{"compound": "CaLaCe2Al3SiO12", "space_group": "No. 15", "method": "r²SCAN+U", "unit cell volume [Å³]": 835.2, "number of formula units Z": 4, "volume per atom [Å³]": 10.44}
{"compound": "AgHg2Pt3Se6", "space_group": "No. 164", "method": "r²SCAN", "unit cell volume [Å³]": 260.6, "number of atoms in the cell": 12}